| compound | space group | functional | result |
|---|---|---|---|
| MgTiAuIn | No. 99 | r2SCAN | unit cell volume (4 atoms) 76.24 Å³ |
| Y2ZrGeTe6 | Fdd2 | r2SCAN+rVV10 | unit cell volume (80 atoms) 2634 Å³ |
| Pt2SnPb | No. 187 | PBEsol | cell volume V 83.66 Å³; number of atoms in the cell 4 |
| CaSb3 | No. 2 | r2SCAN+rVV10 | volume of the unit cell 238.4 Å³; number of formula units Z 2 |